Compound  Space group  Theory  Gravimetric heat capacity (T = 300 K) [kJ/(kg K)]
BaSi4O9  P321  r2SCAN meta-GGA  0.550